Calculated properties

Q: What does the Wannier-Mott model (on r2SCAN's masses and permittivity) give for ZnLiSb (space group F-43m) (remark: by the Wannier-Mott model)?
A: The calculated exciton binding energy E_b accounted for in the optical band gap is 0.00 eV.